Computed values

HSE06 predicts that PdGaO2 [P63/mmc, hexagonal] (remark: doubtful: it includes the strain energy of another functional's geometry) has a formation energy from the elements of -1.39 eV/atom.
SevenNet-l3i5+D3(BJ) (machine-learned potential) gives Ba2CaB2S6 [C2/m, monoclinic] a formation energy from the elements of -1.55 eV/atom.
r2SCAN+rVV10 predicts that K2BaMgSb2 [Pmc21] has a formation energy from the elements of -0.87 eV/atom.
HSE06 predicts that NaYSSe [R3m, rhombohedral] (remark: doubtful: it includes the strain energy of another functional's geometry) has a formation energy from the elements of -1.99 eV/atom.
r2SCAN predicts that V4Mo2C3As3 [C2/c, monoclinic] has a formation energy from the elements of -0.45 eV/atom.
r2SCAN predicts that LaY9In2 [P4/mmm] has a formation energy from the elements of -0.18 eV/atom.
r2SCAN gives LaYPd4In2 [P-6m2, hexagonal] a formation energy from the elements of -0.86 eV/atom.
r2SCAN+U predicts that CaLaCrVO6 [Pc, monoclinic] has a formation energy from the elements of -3.06 eV/atom.
r2SCAN gives Sr2InTaO6 [C2/m] a formation energy from the elements of -2.97 eV/atom.
HSE06 predicts that zinc-blende ZnPo has a formation energy from the elements of -0.40 eV/atom.
PBEsol predicts that LiFeRh4Al6 [P4/mmm] has a formation energy from the elements of -0.81 eV/atom.
r2SCAN predicts that Cs(NO3)2 [C2/c, monoclinic] has a formation energy from the elements of -0.61 eV/atom.
rev-vdW-DF2 predicts that HfGeTe4 [Pm, monoclinic] has a formation energy from the elements of -0.44 eV/atom.
r2SCAN gives Sc2Al4As5Se [C2] a formation energy from the elements of -0.73 eV/atom.
r2SCAN predicts that Bi4S [R-3m, rhombohedral] has a formation energy from the elements of 0.14 eV/atom.
r2SCAN gives calcium tantalum oxynitride [I4/mcm, tetragonal] a formation energy from the elements of -2.63 eV/atom.
r2SCAN gives MgMnPt [P4/nmm] a formation energy from the elements of -0.58 eV/atom.
r2SCAN+rVV10 gives hexagonal antiperovskite Ba3BiN a formation energy from the elements of -1.09 eV/atom.
PET-OMATPES (a learned potential that was trained on r2SCAN), at its own relaxed structure and not DFT's predicts that AlB2-type VB2 [P6/mmm] has a formation energy from the elements of -0.77 eV/atom. In experiments on it, the formation enthalpy is -203.9 kJ/mol (hexagonal).
r2SCAN+rVV10 predicts that C4H12O3Si [P21/c, monoclinic] has a formation energy from the elements of -0.42 eV/atom.
r2SCAN gives ordered RuGa0.75Al0.25 [Pmmm, orthorhombic] a formation energy from the elements of -0.43 eV/atom.
HSE06 predicts that Pb3Mg3Se5Te [P3m1, trigonal] has a formation energy from the elements of -0.83 eV/atom.
r2SCAN gives Hf2NbAl [P4/mmm, tetragonal] a formation energy from the elements of -0.21 eV/atom.
vdW-DF2 gives SnGeSb [P-3m1, trigonal] a formation energy from the elements of 0.09 eV/atom.